Computed values

## GaB3N4 (space group Imm2, No. 44), 3 GPa
rev-vdW-DF2 results
mean atomic volume: 9.7 Å3/atom

## defect chalcopyrite CdIn2Te4 (space group I-4, No. 82)
HSE06+D3 results
computed minimum direct band gap: 1.73 eV
mass per unit volume: 6.04 g/cm³
energy relative to competing phases: -19 meV atom⁻¹
experiment: smallest direct gap = 1.25 eV, density = 5.88 g/cm³ (tetragonal)

## KScAu2Al2 (space group Cm, No. 8)
PET-OMat-S (machine-learned potential) results
remark: without LO-TO splitting
highest Γ-point phonon frequency: 322 cm⁻¹

## NaHg2 (space group P6/mmm)
r2SCAN meta-GGA results
photon-energy span of the optically clear window above the lowest-lying plasmon mode: 0.32 eV
hyperbolic bandwidth: 0.31 eV
metric chroma (C*): 11
CIELAB lightness: 84
red–green coordinate a*: 1
colour coordinate b*: 11